First-principles data

Na<sub>2</sub>PbPuCl<sub>8</sub> [P2/m, #10]; r2SCAN+rVV10; E_above_hull: 51 meV/atom; atomisation energy per atom: 3.56 eV atom⁻¹; ρ: 3.83 g/cm³; SOC-corrected formation energy: -1.907 eV atom⁻¹
VW<sub>2</sub>Mo [Immm, #71]; r²SCAN (remark: metallic, and in good metals electrons carry most of the heat); B/G: 2.23; longitudinal wave velocity: 5.62 km/s; transverse speed of sound: 2.98 km/s; average sound velocity: 3.33 km/s; Debye temperature T<sub>D</sub>: 400 K; κ<sub>L</sub>,min: 1.1 W m-1 K-1
ZrPtPb [F-43m, #216]; LDA (remark: without LO-TO splitting); maximum zone-center phonon frequency (no LO-TO splitting): 180 cm⁻¹
NiAg<sub>3</sub> [P4/nmm, #129], in the NiPt<sub>3</sub> lattice; WC; magnetic moment: 0.09 μ_B/atom